Simulation summary

ordered Cd₀.₂₅Zn₀.₇₅O [Pmn2₁], electrons as charge carriers
functional: r2SCAN + spin-orbit coupling
remark: The undoped crystal's own electrons and holes change the coefficient by 10 μV/K or more up to 10¹⁸ per cm³ at 900 K, and the second set's often at heavier doping and lower temperature too. Those values hang on the gap, and on giving electrons and holes the same relaxation time. r2SCAN usually makes a gap too narrow. HSE06 gives these bands a gap of 1.98 eV
Seebeck coefficient at 300 K (doping 1e+18 per cm³): -258 μV/K
Seebeck coefficient at 300 K (doping 1e+19 per cm³): -98 μV/K
Seebeck coefficient at 300 K (doping 1e+20 per cm³): -29 μV/K

CuKS₄Y₂ [Cmcm], electrons as charge carriers
functional: r2SCAN + spin-orbit coupling
Seebeck coefficient at 300 K (doping 1e+18 per cm³): -490 μV/K
Seebeck coefficient at 300 K (doping 1e+19 per cm³): -295 μV/K
Seebeck coefficient at 300 K (doping 1e+20 per cm³): -123 μV/K
Seebeck coefficient at 300 K (doping 1e+21 per cm³): -25 μV/K

CdO [R3m], p-type transport
functional: r2SCAN + spin-orbit coupling
remark: The undoped crystal's own electrons and holes change the coefficient by 10 μV/K or more up to 10¹⁹ per cm³ at 300 K, up to 10²⁰ at 600 K and up to 10²⁰ at 900 K, and the second set's often at heavier doping and lower temperature too. Those values, of which some even have their sign reversed, hang on the gap, and on giving electrons and holes the same relaxation time. r2SCAN usually makes a gap too narrow. HSE06 gives these bands a gap of 1.05 eV
Seebeck coefficient at 300 K (doping 1e+18 per cm³): -114 μV/K
Seebeck coefficient at 300 K (doping 1e+19 per cm³): 337 μV/K
Seebeck coefficient at 300 K (doping 1e+20 per cm³): 235 μV/K
Seebeck coefficient at 300 K (doping 1e+21 per cm³): 93 μV/K

ordered Ba₀.₅Sr₀.₅As [P6̄2m], p-type transport
functional: HSE06 + spin-orbit coupling
Seebeck coefficient at 300 K (doping 1e+18 per cm³): 441 μV/K
Seebeck coefficient at 300 K (doping 1e+19 per cm³): 248 μV/K
Seebeck coefficient at 300 K (doping 1e+20 per cm³): 94 μV/K
Seebeck coefficient at 300 K (doping 1e+21 per cm³): 34 μV/K

F₄Na₂Pd [P2₁/c], p-type transport
functional: r2SCAN + spin-orbit coupling
Seebeck coefficient at 300 K (doping 1e+18 per cm³): 743 μV/K
Seebeck coefficient at 300 K (doping 1e+19 per cm³): 544 μV/K
Seebeck coefficient at 300 K (doping 1e+20 per cm³): 346 μV/K
Seebeck coefficient at 300 K (doping 1e+21 per cm³): 148 μV/K

scheelite-type NaTcO4 [I41/a], electrons
functional: HSE06 + spin-orbit coupling
Seebeck coefficient at 300 K (doping 1e+18 per cm³): -622 μV/K
Seebeck coefficient at 300 K (doping 1e+19 per cm³): -424 μV/K
Seebeck coefficient at 300 K (doping 1e+20 per cm³): -232 μV/K
Seebeck coefficient at 300 K (doping 1e+21 per cm³): -74 μV/K

Cd2Sn2Sb3P [C2], holes
functional: r2SCAN + spin-orbit coupling
remark: The undoped crystal's own electrons and holes change the coefficient by 10 μV/K or more up to 10¹⁸ per cm³ at 300 K, up to 10¹⁹ at 600 K and up to 10²⁰ at 900 K, and the second set's often at heavier doping and lower temperature too. Those values, of which some even have their sign reversed, hang on the gap, and on giving electrons and holes the same relaxation time. r2SCAN usually makes a gap too narrow. HSE06 gives these bands a gap of 0.26 eV
Seebeck coefficient at 300 K (doping 1e+20 per cm³): 84 μV/K
Seebeck coefficient at 300 K (doping 1e+21 per cm³): 31 μV/K

InSiTe₃ [C2/m], p-type transport
functional: r2SCAN + spin-orbit coupling
remark: The undoped crystal's own electrons and holes change the coefficient by 10 μV/K or more up to 10¹⁸ per cm³ at 600 K and up to 10¹⁹ at 900 K, and the second set's often at heavier doping and lower temperature too. Those values, of which some even have their sign reversed, hang on the gap, and on giving electrons and holes the same relaxation time. r2SCAN usually makes a gap too narrow. HSE06 gives these bands a gap of 0.91 eV
Seebeck coefficient at 300 K (doping 1e+18 per cm³): 442 μV/K
Seebeck coefficient at 300 K (doping 1e+19 per cm³): 257 μV/K
Seebeck coefficient at 300 K (doping 1e+20 per cm³): 137 μV/K
Seebeck coefficient at 300 K (doping 1e+21 per cm³): 49 μV/K

orthorhombic GeS₂, p-type transport
functional: r2SCAN + spin-orbit coupling
remark: The holes are so heavy that they may hop rather than move in bands, which the calculation assumes
Seebeck coefficient at 300 K (doping 1e+18 per cm³): 747 μV/K
Seebeck coefficient at 300 K (doping 1e+19 per cm³): 549 μV/K
Seebeck coefficient at 300 K (doping 1e+20 per cm³): 352 μV/K
Seebeck coefficient at 300 K (doping 1e+21 per cm³): 165 μV/K

NaBC6H3F5 [P21], electrons
functional: r2SCAN + spin-orbit coupling
Seebeck coefficient at 300 K (doping 1e+18 per cm³): -450 μV/K
Seebeck coefficient at 300 K (doping 1e+19 per cm³): -256 μV/K
Seebeck coefficient at 300 K (doping 1e+20 per cm³): -93 μV/K

CsHS2O7 [P-1], electrons
functional: r2SCAN + spin-orbit coupling
Seebeck coefficient at 300 K (doping 1e+18 per cm³): -425 μV/K
Seebeck coefficient at 300 K (doping 1e+19 per cm³): -233 μV/K
Seebeck coefficient at 300 K (doping 1e+20 per cm³): -79 μV/K

La3Mg2Sb3O14 [R-3m], holes
functional: HSE06 + spin-orbit coupling
Seebeck coefficient at 300 K (doping 1e+18 per cm³): 639 μV/K
Seebeck coefficient at 300 K (doping 1e+19 per cm³): 442 μV/K
Seebeck coefficient at 300 K (doping 1e+20 per cm³): 259 μV/K
Seebeck coefficient at 300 K (doping 1e+21 per cm³): 137 μV/K

AuCuSe₄ [P2₁/m], electrons as charge carriers
functional: r2SCAN + spin-orbit coupling
remark: The undoped crystal's own electrons and holes change the coefficient by 10 μV/K or more up to 10¹⁸ per cm³ at 300 K, up to 10¹⁹ at 600 K and up to 10²⁰ at 900 K, and the second set's often at heavier doping and lower temperature too. Those values hang on the gap, and on giving electrons and holes the same relaxation time. r2SCAN usually makes a gap too narrow. HSE06 gives these bands a gap of 0.52 eV
Seebeck coefficient at 300 K (doping 1e+18 per cm³): -162 μV/K
Seebeck coefficient at 300 K (doping 1e+19 per cm³): -215 μV/K
Seebeck coefficient at 300 K (doping 1e+20 per cm³): -69 μV/K

BaO₅Ti₂ [C2/m], p-type transport
functional: r2SCAN + spin-orbit coupling
Seebeck coefficient at 300 K (doping 1e+18 per cm³): 663 μV/K
Seebeck coefficient at 300 K (doping 1e+19 per cm³): 465 μV/K
Seebeck coefficient at 300 K (doping 1e+20 per cm³): 267 μV/K
Seebeck coefficient at 300 K (doping 1e+21 per cm³): 76 μV/K

La₂MgO₄ [Cmce], p-type transport
functional: r2SCAN + spin-orbit coupling
Seebeck coefficient at 300 K (doping 1e+18 per cm³): 685 μV/K
Seebeck coefficient at 300 K (doping 1e+19 per cm³): 488 μV/K
Seebeck coefficient at 300 K (doping 1e+20 per cm³): 299 μV/K
Seebeck coefficient at 300 K (doping 1e+21 per cm³): 152 μV/K

Ge₂W [Pnma], electrons as charge carriers
functional: r2SCAN + spin-orbit coupling
remark: The undoped crystal's own electrons and holes change the coefficient by 10 μV/K or more up to 10²⁰ per cm³ at 300 K, up to 10²¹ at 600 K and up to 10²¹ at 900 K, and the second set's often at heavier doping and lower temperature too. Those values, of which some even have their sign reversed, hang on the overlap, and on giving electrons and holes the same relaxation time. HSE06 gives these bands no gap
Seebeck coefficient at 300 K (doping 1e+21 per cm³): -18 μV/K

CaYCuTe3 [P21/m], holes
functional: r2SCAN + spin-orbit coupling
remark: The undoped crystal's own electrons and holes change the coefficient by 10 μV/K or more up to 10¹⁸ per cm³ at 600 K and up to 10¹⁹ at 900 K, and the second set's often at heavier doping and lower temperature too. Those values, of which some even have their sign reversed, hang on the gap, and on giving electrons and holes the same relaxation time. r2SCAN usually makes a gap too narrow. HSE06 gives these bands a gap of 0.92 eV
Seebeck coefficient at 300 K (doping 1e+18 per cm³): 476 μV/K
Seebeck coefficient at 300 K (doping 1e+19 per cm³): 284 μV/K
Seebeck coefficient at 300 K (doping 1e+20 per cm³): 126 μV/K
Seebeck coefficient at 300 K (doping 1e+21 per cm³): 23 μV/K

CN [Pnnm], p-type transport
functional: HSE06 + spin-orbit coupling
Seebeck coefficient at 300 K (doping 1e+18 per cm³): 447 μV/K
Seebeck coefficient at 300 K (doping 1e+19 per cm³): 253 μV/K
Seebeck coefficient at 300 K (doping 1e+20 per cm³): 91 μV/K
Seebeck coefficient at 300 K (doping 1e+21 per cm³): 21 μV/K

Ba₄O₆Pd [R3̄c], p-type transport
functional: r2SCAN + spin-orbit coupling
Seebeck coefficient at 300 K (doping 1e+18 per cm³): 539 μV/K
Seebeck coefficient at 300 K (doping 1e+19 per cm³): 343 μV/K
Seebeck coefficient at 300 K (doping 1e+20 per cm³): 160 μV/K
Seebeck coefficient at 300 K (doping 1e+21 per cm³): 53 μV/K

SrCuTeF [P4/nmm], electrons
functional: r2SCAN + spin-orbit coupling
Seebeck coefficient at 300 K (doping 1e+18 per cm³): -385 μV/K
Seebeck coefficient at 300 K (doping 1e+19 per cm³): -196 μV/K
Seebeck coefficient at 300 K (doping 1e+20 per cm³): -61 μV/K